Computed values

According to RPBE, beta-manganese monosulfide has a unit cell volume (Z = 4) of 173.5 Å³ and a volume per atom of 21.69 Å³.
According to MACE-MPA-0 (machine-learned potential), CaPbZrTiO6 in Pm (remark: doubtful: it relaxed to a cell whose proportions differ from the given one's by over 8%) has a unit cell volume of 146.8 Å³, a number of formula units Z of 1 and a volume per atom of 14.68 Å³.
At the DFT (r2SCAN) level, Sr4As2ClBr in #10 shows a cell volume V (8 atoms) of 258.6 Å³.
At the PET-OMat-S+D3(BJ) (machine-learned potential) level, C10H6N2O4 in #2 shows a unit cell volume of 429.1 Å³, a number of atoms in the cell of 44 and a volume per atom of 9.752 Å³.
According to DFT (r2SCAN), NpAu2Sn in Fm-3m has a volume of the unit cell (Z = 4) of 354.6 Å³ and a volume per atom of 22.16 Å³.
At the rev-vdW-DF2 level, InB2N3 in Fmm2 shows a volume of the unit cell (24 atoms) of 294.4 Å³.
At the DFT-PBEsol level, CdHg2Zn2S5 in #160 shows a unit cell volume (hexagonal axes) of 679.7 Å³, a number of formula units Z of 3 and a volume per atom of 22.66 Å³.
According to DFT-PBE, Mn2VF6 in #136 has a unit cell volume of 238.0 Å³ and a number of formula units Z of 2.
At the DFT (r2SCAN) level, IrTi7 in #10 shows a unit cell volume of 131.4 Å³ and a number of atoms in the cell of 8.
According to DFT (r2SCAN), SbScO3 in #160 has a conventional cell volume (hexagonal axes, Z = 3) of 222.9 Å³.
At the DFT-PBEsol level, NiCu2In4 in R-3m shows a cell volume (hexagonal axes, 21 atoms) of 396.6 Å³.
According to DFT-PBEsol, Pb2SnMg2Se5 in #107 has a unit-cell volume (20 atoms) of 506.0 Å³.